monoclinic PbMg₄Te₃Se₂ (C2/m) was studied in PBEsol, where its ρ equals 5.601 g/cm³, its average nearest-neighbor distance equals 2.837 Å, its lattice parameter a equals 13.80 Å, its b lattice parameter equals 4.132 Å, its c-axis length equals 10.17 Å and its angle between the a and c axes of the conventional cell equals 120.2 deg.
trigonal lithium cobalt nitride (Li₂CoN) (P-3m1) was studied in r2SCAN, where its ρ equals 3.34 g/cm³, its ΔE vs. competing phases equals -18 meV atom⁻¹ and its cohesive energy of the solid equals 3.55 eV/atom.